{"compound": "cobalt chromium rhodium sulfide (Co2CrRh3S8)", "space_group": "R-3m, No. 166", "system": "double counting: following, bands: r2scan, kelvin: 600, wavelength: 633", "method": "r²SCAN+DMFT at 600 K with no U on the anions, paramagnetic, at long wavelengths", "static electronic refractive index (DFT+DMFT)": 4.13}